Computed values

formula & symmetry & functional & result & experiment \\
\hline
rock-salt SrO & #225 & r2SCAN meta-GGA & C$_v$(50 K) 9.0 J/(mol K); C$_v$(100 K) 24.6 J/(mol K); C$_v$(200 K) 39.8 J/(mol K); C$_v$(298 K) 44.8 J/(mol K); C$_v$(600 K) 48.6 J/(mol K); C$_v$(1000 K) 49.4 J/(mol K) & heat capacity = 45 J/(mol K) (298 K) \\
Pt3Ge2 & Pnma & r2SCAN meta-GGA & S$_{vib}$ at 50 K 30.5 J/(mol K); S$_{vib}$ at 100 K 82.0 J/(mol K); S$_{vib}$ at 200 K 155.5 J/(mol K); S$_{vib}$ at 298 K 202.5 J/(mol K); S$_{vib}$ at 600 K 288.0 J/(mol K); S$_{vib}$ at 1000 K 351.0 J/(mol K) & - \\